DFT results

the monoclinic germanium arsenide (201̄) surface was studied in r2SCAN+D4, where its surface energy equals 0.14 J/m2.

The (111) surface of Nb2OsB2 (space group P4/mnc) was studied in r²SCAN, where its surface energy equals 3.06 J/m2.

The (20-25) surface of FeCoSi2 (space group R3) was studied in r²SCAN, where its surface energy equals 2.32 J/m2.

Within r²SCAN, a (101̄)-oriented surface of nickel rhodium phosphide (NiRhP₆) (space group C2/m, no. 12) is found to have a surface energy of 1.07 J/m2.

Within r²SCAN, the In₇Y₈SbO₂₄ (011̄) surface (space group P1̄, no. 2) is found to have a surface energy of 1.09 J/m2.

Within r2SCAN+rVV10, the (111) surface of zinc-blende GeSi (space group F-43m) (remark: may be polar) is found to have a surface energy of 1.73 J/m2.

Within PBEsol, a (111)-oriented surface of copper phosphide (Cu₂P) (space group Fm3̄m, no. 225) (9.4 Å thick film) is found to have a surface energy of 0.88 J/m2.

A (101)-oriented surface of Hf-Zr-Zn compound HfZr₄Zn₅ (space group P4/mmm, no. 123) (terminated by ZrZn over ZrZn and HfZn) was studied in r²SCAN, where its surface energy equals 2.04 J/m2.

Within r²SCAN, the (100) surface of Na2WS4 (space group Fd-3m) (another cut) (remark: may be polar) is found to have a surface energy of 0.46 J/m2.

A (110)-oriented surface of niobium silicide (Nb₃Si) (space group I4̄, no. 82) (terminated by Nb over Nb and Nb) was studied in r²SCAN, where its surface energy equals 2.29 J/m2.

A (123)-oriented surface of lanthanum nickel germanide (LaNi₅Ge₂) (space group Immm, no. 71) (non-spin-polarized) was studied in r²SCAN, where its surface energy equals 1.55 J/m2.

the NbTaGeSi₃ (101) surface (space group P4mm, no. 99) was studied in PBEsol, where its surface energy equals 2.20 J/m2.

The (0001) surface of SrAgBi (space group P63/mmc) (ending in half a plane of Sr over AgBi) was studied in r2SCAN+rVV10, where its surface energy equals 0.86 J/m2.

Within r²SCAN, a (130)-oriented surface of Sr-Rh-Cd compound SrRhCd₂ (space group Cmcm, no. 63) is found to have a surface energy of 0.79 J/m2.

Within r²SCAN, the Al₂Ca₄Si₂O₁₁ (110) surface (space group C2, no. 5) is found to have a surface energy of 1.40 J/m2.

A (001)-oriented surface of potassium rhodium phosphide (KRh₂P₂) (space group I4/mmm, no. 139) (terminated by half a layer of K over P) was studied in r²SCAN, where its surface energy equals 0.39 J/m2.

Within r²SCAN, a (101)-oriented surface of Zr-Ga compound Zr₂Ga (space group I4/mcm, no. 140) (terminated by Zr over Ga) is found to have a surface energy of 1.80 J/m2.

Within LDA, the Sn₂Si₇C (112̄0) surface (space group R3m, no. 160) (7.7 Å thick film) is found to have a surface energy of 1.39 J/m2.

Within r²SCAN, a (211)-oriented surface of Y-Co compound YCo (space group I4₁/amd, no. 141) is found to have a surface energy of 1.45 J/m2.

Within r²SCAN, a (111)-oriented surface of Nb-Ir-Cu compound NbIrCu (space group Pnma, no. 62) is found to have a surface energy of 2.36 J/m2.

the Sn₂SeS (012) surface (space group Pmc2₁, no. 26) was studied in r2SCAN+rVV10, where its surface energy equals 0.38 J/m2.

the ScTeSe₄ (201̄) surface (space group C2/m, no. 12) was studied in r2SCAN+rVV10, where its surface energy equals 0.21 J/m2.

Within r²SCAN, a (511̄)-oriented surface of tungsten iridium boride (W₁₅IrB₁₆) (space group C2, no. 5) is found to have a surface energy of 2.23 J/m2.

A (101̄)-oriented surface of Na₃SbO₄ (sodium orthoantimonate) (space group P2/c, no. 13) was studied in r²SCAN, where its surface energy equals 0.67 J/m2.